Simulation summary

crystal; space group; system; theory; result
B1 Ba1 Bi1 O4; C2/m, monoclinic; 300 K; r2SCAN meta-GGA; "frequency at 50% cumulative lattice thermal conductivity 41 1/cm; frequency at 90% cumulative lattice thermal conductivity 199 1/cm"
gallium(II) sulfide (GaS); R3m, rhombohedral; 600 K; r2SCAN+rVV10; "frequency at 50% cumulative lattice thermal conductivity 72 1/cm; frequency at 90% cumulative lattice thermal conductivity 133 1/cm"
Ag1 Pt2 Se3; P3̄m1, trigonal; 600 K; r2SCAN meta-GGA; "frequency at 50% cumulative lattice thermal conductivity 34 1/cm; frequency at 90% cumulative lattice thermal conductivity 137 1/cm"
Ag1 Al1 S4 Si1; I4̄, tetragonal; 600 K; r2SCAN meta-GGA; "frequency at 50% cumulative lattice thermal conductivity 28 1/cm; frequency at 90% cumulative lattice thermal conductivity 134 1/cm"
Cu3 La3 Sb4; I4̄3d, cubic; 600 K; r2SCAN meta-GGA; "frequency at 50% cumulative lattice thermal conductivity 49 1/cm; frequency at 90% cumulative lattice thermal conductivity 115 1/cm"
Fe1 Rb1 S2; C2/c, monoclinic; 300 K; r2SCAN+rVV10; "frequency at 50% cumulative lattice thermal conductivity 54 1/cm; frequency at 90% cumulative lattice thermal conductivity 204 1/cm"
Ba3 Mn2 S6; I4/mmm, tetragonal; 300 K; r2SCAN+rVV10; "frequency at 50% cumulative lattice thermal conductivity 52 1/cm; frequency at 90% cumulative lattice thermal conductivity 201 1/cm"
ordered TiGe₀.₅Si₁.₅; Pmmn, orthorhombic; 300 K; r2SCAN meta-GGA; "frequency at 50% cumulative lattice thermal conductivity 142 1/cm; frequency at 90% cumulative lattice thermal conductivity 288 1/cm"
Cd1 Ga4 Sb4 Se1; R3m, rhombohedral; 300 K; r2SCAN+rVV10; "frequency at 50% cumulative lattice thermal conductivity 40 1/cm; frequency at 90% cumulative lattice thermal conductivity 81 1/cm"
Ca3 Ge1 Se4; Pmm2, orthorhombic; 300 K; r2SCAN+rVV10; "frequency at 50% cumulative lattice thermal conductivity 88 1/cm; frequency at 90% cumulative lattice thermal conductivity 179 1/cm"
SmAsO4; I41/amd; at 600 K; r2SCAN meta-GGA; "frequency at 50% cumulative lattice thermal conductivity 66 1/cm; frequency at 90% cumulative lattice thermal conductivity 173 1/cm"
Ni3PdSi4; P21/m; at 300 K; r2SCAN meta-GGA; "frequency at 50% cumulative lattice thermal conductivity 66 1/cm; frequency at 90% cumulative lattice thermal conductivity 135 1/cm"
gadolinium pyrosilicate (Gd₂Si₂O₇); C2/m, monoclinic; 600 K; r2SCAN meta-GGA; "frequency at 50% cumulative lattice thermal conductivity 63 1/cm; frequency at 90% cumulative lattice thermal conductivity 378 1/cm"
As2 Ba2 O1 Zn2; C2/m, monoclinic; 300 K; r2SCAN meta-GGA; "frequency at 50% cumulative lattice thermal conductivity 46 1/cm; frequency at 90% cumulative lattice thermal conductivity 104 1/cm"
chromium dinitride (CrN₂); P6̄m2, hexagonal; 600 K; r2SCAN meta-GGA; "frequency at 50% cumulative lattice thermal conductivity 233 1/cm; frequency at 90% cumulative lattice thermal conductivity 404 1/cm"
Cu2 Se3 Si1; Cmc2₁, orthorhombic; 600 K; r2SCAN meta-GGA; "frequency at 50% cumulative lattice thermal conductivity 30 1/cm; frequency at 90% cumulative lattice thermal conductivity 60 1/cm"
Ca1 O6 Sc2 Ti1; R3, rhombohedral; 600 K; r2SCAN meta-GGA; "frequency at 50% cumulative lattice thermal conductivity 78 1/cm; frequency at 90% cumulative lattice thermal conductivity 204 1/cm"
2H-molybdenum disulphide; -; 300 K; r2SCAN+rVV10; "frequency at 50% cumulative lattice thermal conductivity 104 1/cm; frequency at 90% cumulative lattice thermal conductivity 165 1/cm"
monoclinic zinc diarsenide; -; 600 K; r2SCAN meta-GGA; "frequency at 50% cumulative lattice thermal conductivity 37 1/cm; frequency at 90% cumulative lattice thermal conductivity 82 1/cm"
Ga1 Pd2 Sb1 Zr2; I4̄2d, tetragonal; 600 K; r2SCAN meta-GGA; "frequency at 50% cumulative lattice thermal conductivity 61 1/cm; frequency at 90% cumulative lattice thermal conductivity 129 1/cm"
CeH₂CP₂O₆; C2/m, monoclinic; 600 K; r2SCAN+U; frequency at 50% cumulative lattice thermal conductivity 54 1/cm
monoclinic LiYO2; P21/c; at 600 K; r2SCAN meta-GGA; "frequency at 50% cumulative lattice thermal conductivity 74 1/cm; frequency at 90% cumulative lattice thermal conductivity 240 1/cm"
Bi1 Fe1 In2 O6; R3, rhombohedral; 600 K; r2SCAN+U; "frequency at 50% cumulative lattice thermal conductivity 44 1/cm; frequency at 90% cumulative lattice thermal conductivity 158 1/cm"
La2 Sr1 Te4; I4̄2d, tetragonal; 300 K; r2SCAN+rVV10; "frequency at 50% cumulative lattice thermal conductivity 42 1/cm; frequency at 90% cumulative lattice thermal conductivity 108 1/cm"